Calculated properties

1. TiAs2O7 [C2/c], Si-on-As substitution: r2SCAN with HSE06 band edges zero-phonon line energy E_ZPL for capture of an electron by the defect with charge 0 3.54 eV, reorganization energy for electron capture by the q = 0 defect 1.03 eV, ⟨ħω⟩ (e⁻ capture, initial q = 0) 71 meV, lower bound on the electron–phonon coupling strength (Huang–Rhys S) for electron capture at defect charge 0 14.6, peak photon energy emitted if electron capture by the 0 charge state is radiative 2.51 eV
2. CoTeO3 [Pnma], (100)-oriented surface, 12.0 Å thin film: CHGNet 0.3.0 (machine-learned potential) (remark: not the ground state) surface energy per unit area 0.2 J/m^2
3. Na2BeSnAs2 (sodium beryllium tin arsenide) [P3m1]: DFT-r2SCAN mh (∥ ab) 0.32 m0
4. ZrTaN3 (zirconium tantalum nitride) [Pnma]: r2SCAN + SOC Eg (r2SCAN+SOC) 0.18 eV